Computed values

HfZr2GeS8 in C222
functional: DFT (PBEsol)
unit cell volume: 561.5 Å³
number of formula units Z: 2
volume per atom: 23.40 Å³

Cr<sub>3</sub>GaSe<sub>8</sub>Ti in R3m
functional: DFT (r2SCAN)
unit cell volume (hexagonal axes): 852.2 Å³
number of atoms in the cell: 39

nitratine (nitrate of soda) in R-3c
functional: PET-OMAD-S (machine-learned potential)
unit cell volume (hexagonal axes, Z = 6): 374.4 Å³

BeCdGe2P4 in I-4
functional: DFT (r2SCAN)
unit cell volume (16 atoms): 318.2 Å³

L12 Pt<sub>3</sub>Sn
functional: DFT (PBEsol)
unit cell volume (4 atoms): 64.28 Å³

AlMoN in P4/nmm
functional: DFT (PBE)
unit cell volume (6 atoms): 74.42 Å³

Rb2Ca2AsSb in P4mm
functional: PBEsol+D3(BJ)
unit cell volume: 208.3 Å³
number of formula units Z: 1

ordered ZnHf<sub>0.5</sub>Ti<sub>0.5</sub>N<sub>2</sub> in Pc
functional: DFT (r2SCAN)
unit cell volume (16 atoms): 181.9 Å³
volume per atom: 11.37 Å³

ordered Ca<sub>2</sub>NBr<sub>0.5</sub>I<sub>0.5</sub> in R-3m
functional: PET-MAD-S 1.6 (machine-learned potential)
unit cell volume (hexagonal axes): 517.6 Å³
number of atoms in the cell: 24

YLaSi2 in Pmc21
functional: MACE-MPA-0 (machine-learned potential)
unit cell volume: 189.2 Å³
number of atoms in the cell: 8
volume per atom: 23.65 Å³

CGe<sub>2</sub>Sc<sub>2</sub>Y<sub>2</sub> in I4/mmm
functional: DFT (PBEsol)
unit cell volume: 282.2 Å³
number of formula units Z: 2

O<sub>6</sub>Pb<sub>2</sub>RuTa in P4/mmm
functional: TM
unit cell volume (10 atoms): 130.0 Å³

CoO<sub>2</sub>Rb in Cmce
functional: r2SCAN+rVV10
unit cell volume: 533.8 Å³
number of atoms in the cell: 32

elemental silver in I4/mmm
functional: GFN1-xTB (tight binding)
remark: doubtful: it relaxed to a cell whose proportions differ from the given one's by over 8%
unit cell volume: 38.25 Å³
number of atoms in the cell: 2

Ge<sub>6</sub>Ta<sub>2</sub>W in C222
functional: DFT (PBEsol)
unit cell volume: 279.4 Å³
number of atoms in the cell: 18

Pb2HfNbO6 in P4/mmm, no. 123
functional: DFT (PBEsol)
unit cell volume (10 atoms): 135.2 Å³
volume per atom: 13.52 Å³

SrV<sub>2</sub> in P4<sub>3</sub>32
functional: DFT (PBE)
remark: not the ground state
unit cell volume (Z = 4): 285.9 Å³

Al<sub>4</sub>AuCa<sub>2</sub>Pd<sub>3</sub> in P-4m2
functional: DFT (r2SCAN)
unit cell volume (10 atoms): 192.6 Å³

SrPtSb in P63/mmc
functional: DFT (r2SCAN)
unit cell volume: 162.7 Å³
number of atoms in the cell: 6

HfZrS3Se in Pm
functional: PET-OMat-S+D3(BJ) (machine-learned potential)
unit cell volume: 134.7 Å³
number of formula units Z: 1

scandium carbodiimide in R-3c
functional: DFT (r2SCAN)
unit cell volume (hexagonal axes, 66 atoms): 890.3 Å³
volume per atom: 13.49 Å³

BiRb<sub>3</sub>Se<sub>3</sub> in P2<sub>1</sub>3
functional: r2SCAN+rVV10
unit cell volume (Z = 4): 1024 Å³

GeRu<sub>5</sub>Ti<sub>4</sub> in P4/mmm
functional: DFT (r2SCAN)
unit cell volume (10 atoms): 142.2 Å³

Cd2PtSn in Cmc21
functional: DFT (PBEsol)
unit cell volume: 327.1 Å³
number of formula units Z: 4
volume per atom: 20.44 Å³

Si<sub>7</sub>Sn in R3m
functional: GFN1-xTB (tight binding)
unit cell volume (hexagonal axes): 553.0 Å³
number of formula units Z: 3
volume per atom: 23.04 Å³

Ti2CoCu in P4/mmm
functional: DFT (PBEsol)
unit cell volume: 53.32 Å³
number of atoms in the cell: 4

Li2MnTe2 in P-42m
functional: DFT (r2SCAN)
unit cell volume: 263.8 Å³
number of atoms in the cell: 10

ordered FeS<sub>0.5</sub>Se<sub>0.5</sub> in P4mm
functional: rVV10
remark: doubtful
unit cell volume: 70.11 Å³
number of atoms in the cell: 4
volume per atom: 17.53 Å³

LaAg2InF8 in P2/m
functional: DFT (r2SCAN)
unit cell volume (12 atoms): 175.8 Å³
volume per atom: 14.65 Å³

SnSb4Te7 in P-3m1
functional: vdW-DF2
unit cell volume (Z = 1): 453.7 Å³

InGaAlSb3 in P3m1
functional: PET-OMat-S (machine-learned potential)
unit cell volume: 193.4 Å³
number of atoms in the cell: 6
volume per atom: 32.23 Å³

Mg<sub>2</sub>O<sub>4</sub>V in Fd-3m
functional: MACE-MPA-0 (machine-learned potential)
unit cell volume: 606.4 Å³
number of atoms in the cell: 56
volume per atom: 10.83 Å³